{"formula": "MgZn5", "sg": "P6/mmm", "xc": "r²SCAN", "V/N [Å3/atom]": 15.9}
{"formula": "Ag7Ga6Te13", "sg": "C2", "xc": "r²SCAN", "V/N [Å3/atom]": 30.7}
{"formula": "HgPb3S2Te2", "sg": "No. 156", "xc": "B1WC", "V/N [Å3/atom]": 35.3}
{"formula": "CdGeAsP", "sg": "No. 24", "xc": "PBEsol", "V/N [Å3/atom]": 23.5}